crystal & symmetry & functional & remark & result & observed \\
\hline
SmFrO$_2$ & R-3m & r2SCAN & 4f levels left out & hull distance 2 meV per atom; mass density 8.28 g/cm³; formation energy with SOC -2.721 eV per atom & - \\
SiS$_2$ & P2$_1$/c & r2SCAN+rVV10 & - & hull distance 0.0 meV per atom; E$_{coh}$ per atom 4.41 eV per atom; mass density 2.23 g/cm³ & SiS2 (Ibam): cohesive energy 4.21 eV per atom (heats of formation), density 2020 kg/m³, or 2.02 g/cm³ (298 K) \\
Ba2CaRe2N6 & C2/m & r2SCAN & - & hull distance 0.0 meV per atom; E$_{coh}$ per atom 5.41 eV per atom; mass density 6.28 g/cm³; formation energy with SOC -0.860 eV per atom & - \\
BaLaInO4 & Pca21 & r2SCAN & - & hull distance 35 meV per atom; E$_{coh}$ per atom 5.60 eV per atom; mass density 6.58 g/cm³ & - \\
CaLaMnCrO6 & Pc & r2SCAN+U & - & hull distance 0.0 meV per atom; mass density 5.73 g/cm³ & - \\
ZrGeTeSe$_3$ & Cmc2$_1$ & r2SCAN+rVV10 & - & hull distance 21 meV per atom; E$_{coh}$ per atom 4.29 eV per atom; mass density 5.73 g/cm³; formation energy with SOC -0.849 eV per atom & - \\
Pa$_2$BaCs$_2$O$_7$ & I4/mmm & r2SCAN & - & hull distance 0.0 meV per atom; E$_{coh}$ per atom 6.31 eV per atom; mass density 6.88 g/cm³; formation energy with SOC -3.318 eV per atom & - \\
SnLiNaAs$_2$ & C2/m & r2SCAN+rVV10 & - & hull distance 41 meV per atom; E$_{coh}$ per atom 2.91 eV per atom; mass density 4.01 g/cm³; formation energy with SOC -0.444 eV per atom & - \\
cubic double perovskite NbGdBa$_2$O$_6$ & - & r2SCAN & - & hull distance 5 meV per atom; E$_{coh}$ per atom 6.50 eV per atom; mass density 6.67 g/cm³ & - \\
Sr$_2$P$_2$Se$_6$ & R-3 & r2SCAN+rVV10 & - & hull distance 88 meV per atom; E$_{coh}$ per atom 3.78 eV per atom; mass density 4.21 g/cm³ & - \\
Sr$_2$AgLiBr$_6$ & R3 & r2SCAN+rVV10 & - & hull distance 53 meV per atom; E$_{coh}$ per atom 3.60 eV per atom; mass density 4.20 g/cm³ & - \\
ZrSc$_2$Na$_2$S$_6$ & C2/m & r2SCAN & - & hull distance 0.0 meV per atom; E$_{coh}$ per atom 5.02 eV per atom; mass density 2.89 g/cm³ & - \\